We ran HSE06 hybrid DFT on the Si_Ga defect in ordered In0.75Ga0.25N (No. 8) (remark: further charges may be stable) and found that its transition level above valence band (+1/0) is 1.02 eV and its transition level below conduction band (+1/0) is 0.00 eV.

Experiment gives SiC (4H, P63mc) a defect level below the conduction band of 93 meV (for P, donor). Experiment gives SiC (6H, P63mc) a defect level below the conduction band of 0.085 eV (for P, donor). We ran r2SCAN with HSE06 band edges on the P_C defect in 27R-SiC (site 3a at 0 0 0.25) and found that its transition level above valence band (+1/0) is 2.86 eV and its transition level below conduction band (+1/0) is 0.06 eV.

We ran HSE06 hybrid DFT on the V_In defect in In2AlN3 (No. 36) (remark: further charges may be stable) and found that its transition level above valence band (+1/0) is 1.17 eV, its transition level below conduction band (+1/0) is 0.89 eV, its transition level above valence band (0/-1) is 1.49 eV and its transition level below conduction band (0/-1) is 0.57 eV.

When the V_Si defect in AgCuHgSiS4 (No. 82) is calculated with r2SCAN with HSE06 band edges, the transition level above valence band (+3/+2) is 0.06 eV, the transition level below conduction band (+3/+2) is 1.40 eV, the transition level above valence band (+2/0) is 0.51 eV and the transition level below conduction band (+2/0) is 0.95 eV.

We ran r2SCAN with HSE06 band edges on S on O's site in HfAs8O18 (C2/c) (site 8f at 0.2 0.44 0.56) (remark: further charges may be stable) and found that its transition level above valence band (+4/+3) is 0.73 eV, its transition level below conduction band (+4/+3) is 4.41 eV, its transition level above valence band (+3/+2) is 0.92 eV, its transition level below conduction band (+3/+2) is 4.23 eV, its transition level above valence band (+2/+1) is 0.99 eV and its transition level below conduction band (+2/+1) is 4.15 eV.

We ran r2SCAN+rVV10 with HSE06 band edges on the As_i defect in InAsS4 (No. 82) (remark: further charges may be stable) and found that its transition level above valence band (0/-1) is 1.68 eV and its transition level below conduction band (0/-1) is 1.26 eV.

We ran HSE06 hybrid DFT on the Cu_i defect in Cu2MoS4 (No. 111) and found that its transition level above valence band (+1/0) is 0.66 eV and its transition level below conduction band (+1/0) is 1.17 eV.

We ran HSE06 hybrid DFT on F on O's site in LaGaOS2 (Pbcm) and found that its transition level above valence band (+1/-1) is 2.38 eV and its transition level below conduction band (+1/-1) is 0.66 eV.

When the Ba_Zr defect in monoclinic ZrO2 (No. 14) is calculated with PBE0 (remark: the host may rearrange around Ba_Zr(0)), the transition level above valence band (0/-2) is 1.97 eV.

We ran r2SCAN with HSE06 band edges on the V_La defect in La4SiO8 (No. 62) (site 4c at 0.22 0.25 0.03) and found that its transition level above valence band (+1/0) is 1.02 eV, its transition level below conduction band (+1/0) is 4.68 eV, its transition level above valence band (-2/-3) is 1.56 eV and its transition level below conduction band (-2/-3) is 4.14 eV.

When P on Si's site in β-MoSi2 (P6222) is calculated with HSE06 hybrid DFT (remark: further charges may be stable), the transition level above valence band (+1/0) is 0.54 eV and the transition level below conduction band (+1/0) is 0.00 eV.

When the H_i defect in NaErO2 (No. 15) is calculated with r2SCAN with HSE06 band edges (remark: 4f levels left out), the transition level above valence band (+1/-1) is 4.04 eV and the transition level below conduction band (+1/-1) is 1.83 eV.

When the Ba_i defect in BaAu2O4 (No. 88) is calculated with r2SCAN with HSE06 band edges (remark: further charges may be stable), the transition level above valence band (+2/0) is 1.53 eV and the transition level below conduction band (+2/0) is 1.56 eV.

We ran HSE06 hybrid DFT on F on O's site in CaGe(BO3)2 (R-3) and found that its transition level above valence band (+1/-1) is 4.81 eV and its transition level below conduction band (+1/-1) is 1.89 eV.

When the Be_Ga–V_N complex in wurtzite GaN is calculated with r2SCAN meta-GGA, the transition level above valence band (+2/0) is 0.42 eV.

We ran r2SCAN+rVV10 with HSE06 band edges on a Sm dopant on an Ag site in Ag2In2SeS3 (C2) (remark: further charges may be stable; 4f levels left out) and found that its transition level above valence band (+2/+1) is 1.27 eV, its transition level below conduction band (+2/+1) is 0.07 eV, its transition level above valence band (+1/0) is 1.33 eV and its transition level below conduction band (+1/0) is 0.02 eV.

When Mg vacancy in Mg4CdS5 (I-4m2) (site 4e at 0 0 0.4) is calculated with r2SCAN with HSE06 band edges (remark: further charges may be stable), the transition level above valence band (+4/+2) is 0.11 eV, the transition level below conduction band (+4/+2) is 3.63 eV, the transition level above valence band (-1/-2) is 2.13 eV and the transition level below conduction band (-1/-2) is 1.61 eV.

We ran DD-RSH-CAM on Si on Sn's site in SrSnSi3O9 (P-6c2) and found that its transition level above valence band (+1/0) is 2.21 eV and its transition level below conduction band (+1/0) is 6.09 eV.

When the V_Th defect in TlCuThSe3 (No. 63) is calculated with HSE06 hybrid DFT, the transition level above valence band (0/-3) is 0.68 eV, the transition level below conduction band (0/-3) is 1.58 eV, the transition level above valence band (-3/-4) is 0.84 eV and the transition level below conduction band (-3/-4) is 1.42 eV.

We ran r2SCAN with HSE06 band edges on the Ge_i defect in Sr3GeO5 (No. 130) (remark: further charges may be stable) and found that its transition level above valence band (-1/-2) is 3.94 eV.

We ran HSE06 hybrid DFT on the B_Si defect in orthorhombic SiS2 and found that its transition level above valence band (0/-1) is 1.10 eV and its transition level below conduction band (0/-1) is 2.74 eV.

When the Nb_Te defect in alpha-TeO2 (No. 92) is calculated with HSE06 hybrid DFT (remark: further charges may be stable), the transition level above valence band (+1/-1) is 2.95 eV and the transition level below conduction band (+1/-1) is 1.21 eV.

We ran r2SCAN with HSE06 band edges on the V_Ti defect in h-BaTiO3 (site 4f at 1/3 2/3 0.65) (remark: The perfect crystal gains by a distortion that a defect or a carrier set off in another calculation, so it is probably unstable at 0 K, and these numbers are for the undistorted form) and found that its transition level above valence band (+2/+1) is 0.36 eV, its transition level below conduction band (+2/+1) is 2.95 eV, its transition level above valence band (+1/0) is 0.79 eV, its transition level below conduction band (+1/0) is 2.53 eV, its transition level above valence band (0/-4) is 0.97 eV and its transition level below conduction band (0/-4) is 2.34 eV.

We ran r2SCAN with HSE06 band edges on the F_S defect in Mg4P6N12S (No. 217) and found that its transition level above valence band (+1/0) is 3.66 eV, its transition level below conduction band (+1/0) is 2.69 eV, its transition level above valence band (0/-1) is 4.29 eV, its transition level below conduction band (0/-1) is 2.07 eV, its transition level above valence band (-1/-2) is 6.17 eV and its transition level below conduction band (-1/-2) is 0.19 eV.